Calculated properties

Crystal  Space group  Method  Result
orthorhombic AlNi₂La  Pmmn, #59  r2SCAN  energy above the ground-state hull 7 meV/atom; crystal binding energy relative to isolated atoms 4.70 eV atom⁻¹; total density of states (TDOS) at EF 0.49 per eV per atom; Sommerfeld parameter γ from the bare DOS at EF 4.60 mJ/(mol K²); density 6.36 g/cc
tetragonal ZnPdZr₄  P4/mmm, #123  r2SCAN  energy above the ground-state hull 0.0 meV/atom; crystal binding energy relative to isolated atoms 5.08 eV atom⁻¹; total density of states (TDOS) at EF 0.66 per eV per atom; Sommerfeld parameter γ from the bare DOS at EF 9.42 mJ/(mol K²); density 7.37 g/cc
rhombohedral Re₂YBa₄O₁₂  R3̄m, #166  r2SCAN  energy above the ground-state hull 0.0 meV/atom; crystal binding energy relative to isolated atoms 6.02 eV atom⁻¹; total density of states (TDOS) at EF 0.28 per eV per atom; Sommerfeld parameter γ from the bare DOS at EF 12.3 mJ/(mol K²); density 7.21 g/cc; formation energy with SOC -2.779 eV atom⁻¹
monoclinic Sc₂CuB₄O₁₀  P2₁/c, #14  r2SCAN  isochoric heat capacity CV at T = 50 K 15 J/(mol K); isochoric heat capacity CV at T = 100 K 66 J/(mol K); isochoric heat capacity CV at T = 200 K 167 J/(mol K); isochoric heat capacity CV at T = 298 K 243 J/(mol K); isochoric heat capacity CV at T = 600 K 354 J/(mol K); isochoric heat capacity CV at T = 1000 K 396 J/(mol K)